Task: estimate the r2SCAN+U+rVV10 result for CrF5(100) surface (Pbcm, orthorhombic) (F-terminated, with F and Cr beneath).
Answer: specific surface energy 0.11 J m-2

Task: estimate the r²SCAN result for SrZn11(101) surface (I41/amd, tetragonal) (terminated by a half layer of Zn, with 2 Zn beneath).
Answer: specific surface energy 1.16 J m-2

Q: What does r2SCAN+rVV10 give for the (01-13) surface of Tl2O (P-3m1)?
A: The specific surface energy is 0.30 J m-2.

Task: estimate the RPBE result for ordered In0.75Ga0.25Te(321) surface (I-42m, tetragonal).
Answer: specific surface energy 0.07 J m-2

Q: What does r²SCAN give for LiSb3O4Cl2(104) surface (Amm2, orthorhombic)?
A: The specific surface energy is 0.41 J m-2.

Q: What does r²SCAN give for CsCl-type BaS(110) surface?
A: The specific surface energy is 0.56 J m-2.

Q: What does r2SCAN+rVV10 give for the (111) surface of Hg8Bi (P-1)?
A: The specific surface energy is 0.42 J m-2.

Q: What does r²SCAN give for Ag2AuCrS4(110) surface (Pbam, orthorhombic)?
A: The specific surface energy is 0.43 J m-2.

Q: What does r²SCAN give for the (010) surface of RbNa2NbO4 (P21/m) (remark: perhaps lowered by a distortion)?
A: The specific surface energy is 0.39 J m-2.

Task: estimate the r²SCAN result for ZrTiVMn3(10-17) surface (R3m, rhombohedral).
Answer: specific surface energy 2.19 J m-2

Task: estimate the GGA-PBEsol result for LaN2(110) surface (Fm-3m, cubic) (thickness t = 4.1 Å).
Answer: specific surface energy -1.83 J m-2

Task: estimate the EAM (force field) result for PtAu8(001) surface (I4/mmm, tetragonal) (thickness t = 6.1 Å).
Answer: specific surface energy 1.08 J m-2

Task: estimate the r²SCAN result for SrPtIn4(021) surface (Cmcm, orthorhombic).
Answer: specific surface energy 0.82 J m-2

Q: What does r²SCAN give for wolframite-type ScTaO4(11-1) surface?
A: The specific surface energy is 1.15 J m-2.

Q: What does r2SCAN+rVV10 give for Hg2ZnTe3(010) surface (Cc, monoclinic) (Te-terminated, with HgZnTe beneath)?
A: The specific surface energy is 0.34 J m-2.

Q: What does r²SCAN give for VNi12CuZn2(110) surface (P4/mmm, tetragonal)?
A: The specific surface energy is 2.30 J m-2.